DFT results

HSE06 predicts that orthorhombic KAuO₂ in Pmmm has a computed band gap of 2.87 eV.

r2SCAN predicts that orthorhombic ScZr₂S₄ in Cmmm has a computed band gap of 0.00 eV.

HSE06 gives Cd2BeTe3 in Imm2 a computed band gap of 2.06 eV.

HSE06 gives tetragonal Ba₃Hf₂O₇ in I4/mmm a computed band gap of 5.18 eV.

r2SCAN predicts that tetragonal Ti₃SnH₂ in P4₂/mmc has a computed band gap of 0.00 eV.

PBEsol predicts that Li2Zn2PN in P-4m2 has a computed band gap of 0.00 eV.

HSE06 predicts that chalcopyrite CuGaTe₂ has a computed band gap of 1.32 eV. In the lab, CuGaTe2 (I-42d) shows a band gap of 1.18 eV (chalcopyrite).

GFN1-xTB (tight binding) predicts that zinc-blende BP in F4̄3m (+0.8% axial strain in the [001] direction) has a computed band gap of 2.03 eV. When unstrained BP (F-43m) is measured, the band gap is 2.0 eV (298 K).

r2SCAN+rVV10 gives B2NAs in P-4m2 (+2% biaxial strain in the (001) plane, other dimensions held) a computed band gap of 0.18 eV.

PBE0@PBE gives GaAlN2 in R-3m (on the lattice of InAlN2) a computed band gap of 2.87 eV.

DD-r2SCANH gives Mg(SO3F)2·2H2O in P21/c a computed band gap of 11.21 eV.

HSE06 predicts that trigonal MgGa₂As₂Se₂S₂ in P3̄m1 has a computed band gap of 1.26 eV.

HSE06 predicts that half-Heusler ScAuSn has a computed band gap of 0.32 eV.

GW (G0W0 from PBE) gives rock-salt CsF in Fm3̄m a computed band gap of 8.22 eV. When it is measured, the band gap is 9.8 eV (NaCl structure).

HSE06 gives trigonal NaAuSc₂O₄ in P3̄m1 a computed band gap of 3.14 eV.

GW (G0W0 from PBE) gives diamond (C) ((001) biaxial strain, ε∥ = +1%, ε⊥ = 0) a computed band gap of 5.27 eV. As measured, unstrained C (diamond, Fd-3m) has a band gap of 5.47 eV (300 K).

HSE06 predicts that orthorhombic GaAlI₂Cl₂ in Fmm2 has a computed band gap of 4.31 eV.

PBE gives cubic MgAg₂In in Fm3̄m (-4.5% axial strain in the [111] direction) a computed band gap of 0.00 eV.

r2SCAN+D4 gives BiSeBr in Pnma a computed band gap of 1.93 eV. As measured, BiSeBr (Pnma) has an optical gap of 1.54 eV (light polarised E perpendicular to c).

HSE06 gives tetragonal LiCuSe in P4/nmm a computed band gap of 1.76 eV.

WC predicts that trigonal CoMg₂ in P3̄m1 has a computed band gap of 0.00 eV.

HSE06 gives monoclinic CaGeP₂S₆ in Pc a computed band gap of 3.05 eV.

LDA predicts that tetragonal ScAlN₂ in P4̄m2 (+1% (001) biaxial strain) has a computed band gap of 1.96 eV.

PBEsol gives cubic KTaS₃ in Pm3̄m a computed band gap of 0.00 eV.